SevenNet-l3i5 (machine-learned potential) run on orthorhombic strontium stannate (Cmcm) finished: E_f = -2.2 eV atom⁻¹
r2SCAN with HSE06's shift run on a-In₂O₃-SnO₂-Ga₂O₃-ZnO (molar ratio 75.7:10.8:4.5:9) (remark: a learned potential made the glass) finished: refractive index at 633 nm = 2.145
DFT (r2SCAN) run on orthorhombic EuAu₄Si₂ (Cmmm) finished: density = 12.53 g/cm3, energy above the convex hull of competing phases = -17 meV atom⁻¹, E_coh = 4.06 eV atom⁻¹, density of states at the Fermi level = 0.46 per eV per atom
DFT (r2SCAN) run on orthorhombic La₃RuSn (Pnma) finished: shear modulus of elasticity = 18 GPa, E = 49 GPa
hybrid DFT (HSE06) run on CsCuBr3 (C2221), (110) surface, ending in Cs over Br, from the bulk band edges finished: surface ionization energy = 6.2 eV
r2SCAN+rVV10 run on monoclinic C₁₉H₁₄BrNO₅ (P2₁) finished: N 2p PDOS per atom integrated over occupied states = 1.9, mean energy of the filled nitrogen 2p states measured from the valence band edge = -7.96 eV, Br 4p PDOS per atom integrated over occupied states = 5.0, mean energy of the filled bromine 4p states measured from the valence band edge = -2.03 eV
DFT (r2SCAN) run on orthorhombic Rh₅In₂As (Pbam) finished: CIELAB lightness = 82, a* = 0.00, b* value = 7, CIELAB chroma = 7
r2SCAN+rVV10 run on C14H12O3 (P-1) finished: energy above the ground-state hull = 186 meV atom⁻¹, E_coh = 5.20 eV atom⁻¹, density = 1.43 g/cm3
r2SCAN+U+rVV10 run on triclinic MnPO₃F·2H₂O (P1̄) finished: average manganese spin moment with its induced spin polarisation included = 5 μ_B
DFT (r2SCAN) run on hexagonal La₃NiInS₇ (P6₃), at a temperature of 300 K finished: 50% thermal conductivity accumulation frequency at 100 nm grain size = 36 cm⁻¹, 90% thermal conductivity accumulation frequency at 100 nm grain size = 101 cm⁻¹
BLYP run on orthorhombic InNi₄ (Immm), NM calculation finished: density of electronic states g(E) within roughly 0.4 eV on either side of the Fermi level = 1.528 states/eV per atom
DFT (r2SCAN) run on rhombohedral Pd₄Ga₃Ge (R3) finished: Pd–Ge nearest-neighbor distance = 2.53 angstrom, Pd–Ga nearest-neighbor distance = 2.55 angstrom
DFT (r2SCAN) run on α-La(IO₃)₃ finished: energy above the ground-state hull = 0.0 meV atom⁻¹, E_coh = 3.62 eV atom⁻¹, density = 5.42 g/cm3, E_form (SOC) = -1.051 eV atom⁻¹; vs measured: La(IO3)3 (phase not stated): formation enthalpy = -334 kcal/mol, or -1.11 eV/atom (298 K)
DFT (PBEsol) run on orthorhombic Ba₂CaF₆ (010) (Immm), d_slab = 8.9 Å finished: surface electron affinity χ = 3.3 eV
r2SCAN0 run on rhombohedral Pb₂Zn₃Te₅ (R3m), pressurized to 3 GPa finished: calculated minimum vertical band gap = 2.207 eV
DFT (r2SCAN) run on orthorhombic SrAg₂Ga₆ (Immm) finished: plasma frequency = 4.62 eV, square root of the mean-square Fermi velocity = 7.36 ×10⁵ m/s, ρ0λ product = 18.3 ×10⁻¹⁶ Ω m², ħω_p,min = 4.28 eV, ħω_p (max) = 5.01 eV, product of resistivity and electron mean free path along the most favourable axis = 14.5 ×10⁻¹⁶ Ω m²
MACE-MPA-0 (machine-learned potential) run on rhombohedral SrAuO₂ (R3̄m) finished: C44 = 10.40 GPa, Poisson's ratio (Voigt–Reuss–Hill average) = 0.349, aggregate compressional wave velocity VP = 3.411 km/s, transverse sound velocity vt of the polycrystalline aggregate = 1.643 km/s, Debye temperature from elastic constants = 201.3 K
r2SCAN+U+rVV10 run on monoclinic cesium hexachlorotitanate(III) (C2/c), (111) face, terminated by Cs over Cs and Cl finished: specific surface energy = 0.2 J/m²
DFT (r2SCAN) run on tetragonal La₂Ni₃ZnSi₄ (P4̄m2) finished: mean atoms-in-molecules (AIM) charge on La = 1.51 e, mean atoms-in-molecules (AIM) charge on Ni = -0.65 e, mean atoms-in-molecules (AIM) charge on Zn = -0.01 e, mean atoms-in-molecules (AIM) charge on Si = -0.26 e
DFT (r2SCAN) run on monoclinic Ti₂Se₃ (C2/c) finished: mean atoms-in-molecules (AIM) charge on Ti = 1.60 e, mean atoms-in-molecules (AIM) charge on Se = -1.06 e
DFT (r2SCAN) run on tetragonal Ti₂Pt₂InBi (I4̄2d), at a temperature of 300 K finished: a-axis phonon thermal conductivity κph = 8.7 W/m-K, lattice contribution to the b-axis thermal conductivity = 8.7 W/m-K, lattice thermal conductivity along the c axis = 8.1 W/m-K
DFT (r2SCAN) run on tetragonal VMnAs (P4/nmm) finished: slope of ln(magnetic moment) vs. ln(volume) = 0.65, K = 113 GPa
r2SCAN+rVV10 run on Rb2Pt3S4 (Fmmm) finished: Vzz at the Rb nucleus = -2.91 ×10²¹ V/m², EFG asymmetry parameter η at the Rb site = 0.17, abs(CQ) for Rb = 9.39 MHz, highest zero-field quadrupole resonance frequency of the Rb nuclei = 4.72 MHz, Vzz at the S nucleus = -3.93 ×10²¹ V/m², EFG asymmetry parameter η at the S site = 0.13
r2SCAN+D3(BJ)-ATM run on tetragonal Li₄OBr₂ (100) (I4/mmm), d_slab = 9.7 Å finished: surface electron affinity χ = 1.4 eV
DFT (r2SCAN) run on trigonal YMgZn₂Ga₂ (P3̄m1) finished: shear modulus of elasticity = 51.6 GPa, E = 126 GPa, Poisson coefficient = 0.22, density = 5.77 g/cm3, K = 72.3 GPa, universal elastic anisotropy (AU) = 0.63
HSE06 + SOC run on trigonal BaSr₂MgSi₂O₈ (P3̄m1), negative charge carriers (e⁻) finished: 300 K Seebeck coefficient when doped to 1e+18 carriers per cubic centimeter = -380 μV/K, 300 K Seebeck coefficient when doped to 1e+19 carriers per cubic centimeter = -191 μV/K, 300 K Seebeck coefficient when doped to 1e+20 carriers per cubic centimeter = -57 μV/K
r2SCAN+rVV10 and r2SCAN run on tetragonal AgCuZnSiTe₄ (I4̄) finished: hole polaron coupling constant (Froehlich alpha) = 0.210, h⁺ polaron binding energy = 5.0 meV, hole polaron effective mass = 0.39 mₑ, mean energy of the longitudinal polar phonons = 24 meV
DFT (PBEsol) run on tetragonal La₄Sc₂O (I4/mmm) finished: E_f = -0.6 eV atom⁻¹
HISS run on rhombohedral In₃AlPAs₃ (R3m) finished: frequency of the lowest Γ-point optical mode (negative values denote imaginary frequencies) = 42.57 cm⁻¹
r2SCAN+rVV10 shifted to the HSE06 gap run on monoclinic SrLaGaS₄ (P2₁/m) finished: b-axis refractive index at 589 nm = 2.43, index of refraction at 589 nm for light polarized 43° from the c-axis = 2.45, refractive index at 589 nm for light polarized at 26° to a = 2.48
r2SCAN+rVV10 run on rhombohedral Mg₂TeSe (R3m), oxygen interstitial defect finished: relaxation volume of one O interstitial = -7.4 Å3, change in total magnetic moment of the cell on adding one O atom = 0.00 μ_B
r2SCAN+rVV10 run on monoclinic KHSO₅·H₂O (C2/c) finished: hole effective mass along [001] = 19 mₑ, hole mass along the a-axis = 27 mₑ, hole effective mass along the b axis = 33 mₑ